Simulation summary

| crystal | space group | theory | result | experiment |
|---|---|---|---|---|
| 4H-SiC | - | DFT (PBE) | density ρ 3.17 g/cc; energy relative to competing phases -204 meV/atom; atomisation energy per atom 6.41 eV/atom | density = 3.2 g/cm³ (4H); SiC (phase not stated): cohesive energy = 283 kcal/mol (heat of vaporization) |
| orthorhombic PdSe2 | Pbca | r²SCAN+rVV10 | density ρ 6.69 g/cc; energy relative to competing phases 9 meV/atom; atomisation energy per atom 3.60 eV/atom | density = 6.77 g/cm³ (distorted pyrite-type orthorhombic) |
| monoclinic PdNa2O3 | C2/m, no. 12 | DFT (PBE) | density ρ 4.81 g/cc; atomisation energy per atom 3.62 eV/atom | PdNa2O3 (hexagonal, α-NaFeO2 type, R-3m): density = 4.92 g/cm³ (X-ray density, X-ray diffraction) |
| rhombohedral Sc7CoCl12 | R-3, no. 148 | DFT (r2SCAN) | density ρ 2.84 g/cc; energy relative to competing phases -50 meV/atom; atomisation energy per atom 4.50 eV/atom | - |
| FeGa3 | P42/mnm | DFT (r2SCAN) | density ρ 7.08 g/cc; energy relative to competing phases -18 meV/atom; atomisation energy per atom 3.40 eV/atom | - |
| rhombohedral Fe2Rb2O3Se | R32, no. 155 | DFT (r2SCAN) | density ρ 4.00 g/cc; energy relative to competing phases 7 meV/atom; atomisation energy per atom 4.30 eV/atom | - |
| FeTa2O6 | Fddd | DFT (PBE) | density ρ 7.31 g/cc; energy relative to competing phases 53 meV/atom; atomisation energy per atom 6.83 eV/atom; electronic density of states at the Fermi level N(EF) 0.29 per eV per atom | FeTa2O6 (tapiolite, P42/mnm): density = 7.9 g/cm³ (298 K) |
| orthorhombic Pt3Rh2SrSi3 | Cmcm, no. 63 | DFT (r2SCAN) | density ρ 10.37 g/cc; atomisation energy per atom 5.72 eV/atom; electronic density of states at the Fermi level N(EF) 0.36 per eV per atom | - |